Computed values

r2SCAN run on Ti8CN7 (space group No. 225) finished: isochoric heat capacity (50 K) = 13 J/(mol K), isochoric heat capacity (100 K) = 82 J/(mol K), isochoric heat capacity (200 K) = 213 J/(mol K), isochoric heat capacity (298 K) = 290 J/(mol K), isochoric heat capacity (600 K) = 365 J/(mol K), isochoric heat capacity (1000 K) = 387 J/(mol K)
r2SCAN run on Au5Ca (space group No. 216) finished: isochoric heat capacity (50 K) = 91.2 J/(mol K), isochoric heat capacity (100 K) = 126.6 J/(mol K), isochoric heat capacity (200 K) = 142.8 J/(mol K), isochoric heat capacity (298 K) = 146.4 J/(mol K), isochoric heat capacity (600 K) = 148.8 J/(mol K), isochoric heat capacity (1000 K) = 149.4 J/(mol K)
r2SCAN run on NbSr2TlO6 (space group No. 14) finished: isochoric heat capacity (50 K) = 46 J/(mol K), isochoric heat capacity (100 K) = 106 J/(mol K), isochoric heat capacity (200 K) = 176 J/(mol K), isochoric heat capacity (298 K) = 208 J/(mol K), isochoric heat capacity (600 K) = 237 J/(mol K), isochoric heat capacity (1000 K) = 245 J/(mol K)
r2SCAN run on LiGe2N3 (space group No. 36) finished: isochoric heat capacity (50 K) = 7.2 J/(mol K), isochoric heat capacity (100 K) = 30.6 J/(mol K), isochoric heat capacity (200 K) = 73.2 J/(mol K), isochoric heat capacity (298 K) = 100.2 J/(mol K), isochoric heat capacity (600 K) = 133.2 J/(mol K), isochoric heat capacity (1000 K) = 143.4 J/(mol K)
r2SCAN run on Yb2O2S (space group No. 164) finished: isochoric heat capacity (50 K) = 22.5 J/(mol K), isochoric heat capacity (100 K) = 53.5 J/(mol K), isochoric heat capacity (200 K) = 91.0 J/(mol K), isochoric heat capacity (298 K) = 106.5 J/(mol K), isochoric heat capacity (600 K) = 119.5 J/(mol K), isochoric heat capacity (1000 K) = 123.0 J/(mol K)
r2SCAN+rVV10 run on Ga2Se2S (space group No. 109) finished: isochoric heat capacity (50 K) = 40.0 J/(mol K), isochoric heat capacity (100 K) = 75.5 J/(mol K), isochoric heat capacity (200 K) = 106.0 J/(mol K), isochoric heat capacity (298 K) = 115.5 J/(mol K), isochoric heat capacity (600 K) = 122.0 J/(mol K), isochoric heat capacity (1000 K) = 124.0 J/(mol K)
r2SCAN run on Sr3B2O6 (space group No. 167) finished: isochoric heat capacity (50 K) = 38 J/(mol K), isochoric heat capacity (100 K) = 96 J/(mol K), isochoric heat capacity (200 K) = 157 J/(mol K), isochoric heat capacity (298 K) = 191 J/(mol K), isochoric heat capacity (600 K) = 240 J/(mol K), isochoric heat capacity (1000 K) = 260 J/(mol K)
r2SCAN+rVV10 run on In2ZrS3 (space group P21/m) finished: isochoric heat capacity (50 K) = 57.6 J/(mol K), isochoric heat capacity (100 K) = 98.4 J/(mol K), isochoric heat capacity (200 K) = 131.4 J/(mol K), isochoric heat capacity (298 K) = 140.4 J/(mol K), isochoric heat capacity (600 K) = 147.6 J/(mol K), isochoric heat capacity (1000 K) = 148.8 J/(mol K)